{"compound": "SrS3O9", "space_group": "C2", "method": "derived from DFT (r²SCAN)", "band gap of the r2SCAN starting point for G0W0 [eV]": 2.87}
{"compound": "Ag(HF)(NO3)", "space_group": "P2_12_12_1", "method": "derived from DFT (r²SCAN)", "band gap of the r2SCAN starting point for G0W0 [eV]": 2.40}